Simulation summary

HSE06 predicts that valence-band holes in Ho$_{2}$O$_{2}$(CN$_{2}$) (P$\bar{3}$m1) has a S (300 K, doping 1e+18 cm⁻³) of 720 uV/K, a S (300 K, doping 1e+19 cm⁻³) of 522 uV/K, a S (300 K, doping 1e+20 cm⁻³) of 324 uV/K and a S (300 K, doping 1e+21 cm⁻³) of 129 uV/K.
r2SCAN gives Ca2MgIr4Sn3 (P-4m2) an unscreened Drude plasma frequency ħω_p of 3.58 eV, an unscreened plasma energy (minimum over polarisation directions) of 3.30 eV, a lowest volume plasmon energy E$_{p}$ of 15.27 eV, a localized surface plasmon resonance quality factor −ε$_{1}$/ε$_{2}$ at 633 nm of 0.18, a total solar absorptance of an opaque surface of 42 % and a daylight transmittance of a 10 nm film of 27 %.
phonons at Γ and the response to a field (r2SCAN) gives BeCdSn$_{2}$P$_{4}$ (I$\bar{4}$) a static relative permittivity supplied to AMSET of 12.7 and an effective polar-optical-phonon (POP) energy of 39 meV.
r2SCAN predicts that Ni2Cu2Ga (C2/m) has a stiffness coefficient c$_{44}$ of 81.3 GPa, a stiffness coefficient c$_{55}$ of 48.2 GPa, a stiffness coefficient c$_{66}$ of 98.7 GPa, a stiffness coefficient c$_{15}$ of 42.0 GPa, a stiffness coefficient c$_{25}$ of -7.9 GPa and a stiffness coefficient c$_{35}$ of -36.6 GPa.
r2SCAN+rVV10 predicts that Nb3S4 (P-3m1) has an E$_{f}$ of -1.26 eV atom⁻¹.
r2SCAN gives BaPt$_{4}$In (F$\bar{4}$3m) an optical absorption per unit volume of a small spherical particle in water between 400 and 700 nm of 12 μm²/μm³ and an optical absorption per unit volume of a small spherical particle in water between 700 and 1350 nm of 4.7 μm²/μm³.
r2SCAN gives Sr$_{3}$TiTa$_{4}$O$_{15}$ (Pc) a rigidity modulus of 84 GPa and an elastic modulus (E) of 212 GPa.
r2SCAN predicts that the (011) surface of tialite (Al$_{2}$TiO$_{5}$) has a surface energy γ of 0.98 J m⁻².
PBEsol+DMFT predicts that MgLa2CoO6 (R-3) has a calculated VBM–CBM gap of 0.45 eV.
r2SCAN+rVV10 and r2SCAN gives P2S7 (P21/c) a Fröhlich coupling constant α for electrons of 0.808, a binding energy of the electron polaron of 33 meV and a mean LO phonon frequency ω$_{LO}$ of 41 meV.
r2SCAN gives KBaPO$_{4}$ (Pnma) an O 2p orbital occupancy per atom of 5.2 and a centroid of the occupied O 2p PDOS (E$_{VBM}$ = 0) of -2.10 eV.
r2SCAN gives Pr4Pd10In21 (C2/m) an unscreened Drude plasma frequency ħω_p of 3.41 eV, an unscreened plasma energy (minimum over polarisation directions) of 1.93 eV, a lowest volume plasmon energy E$_{p}$ of 12.12 eV, a localized surface plasmon resonance quality factor −ε$_{1}$/ε$_{2}$ at 633 nm of 0.17, a total solar absorptance of an opaque surface of 37 % and a daylight transmittance of a 10 nm film of 19 %.
HSE06 predicts that F-43m InSb(100) on I-42d ZnSnSb2(100), fit 3 (remark: not checked against measurements) has a VBO (film − the substrate) of -0.12 eV and a CBO (film − the substrate) of -0.40 eV.
HSE06+SOC gives the InGaAs (In content 62.5%)–In$_{0.4375}$Al$_{0.375}$Ga$_{0.1875}$As heterointerface, (001) orientation, at the in-plane lattice constant of InP a CBO (second layer − the first layer) of 0.454 eV, a VBO (first layer − the second layer) of 0.210 eV, a calculated band gap E$_{g}$ of the first layer of 0.536 eV and a calculated band gap E$_{g}$ of the second layer of 1.20 eV.
r2SCAN gives CuP4O11 (P-1) a K$_{0}$ of 34 GPa.
r2SCAN predicts that WTc$_{2}$Si (Fm$\bar{3}$m) has a mass per unit volume of 12.11 g/cm^3, a formation energy with respect to competing phases of 1 meV/atom, a cohesive energy of 6.61 eV atom⁻¹ and a DOS at the Fermi level of 0.28 per eV per atom.